| Crystal | Space group | Theory | Remark | Bulk-to-shear modulus ratio | Speed of longitudinal sound waves [km s⁻¹] | Transverse acoustic velocity [km s⁻¹] | Average sound velocity [km s⁻¹] | Debye temperature T_D [K] | Minimum lattice thermal conductivity [W m⁻¹ K⁻¹] |
|---|---|---|---|---|---|---|---|---|---|
| SrNiGa2 | Cmcm | r²SCAN | metallic, and in good metals electrons carry most of the heat | 1.80 | 4.30 | 2.43 | 2.70 | 296 | 0.69 |
| triclinic K4P4O12·2H2O | P-1, No. 2 | r²SCAN | - | 2.53 | 4.20 | 2.14 | 2.39 | 295 | 0.81 |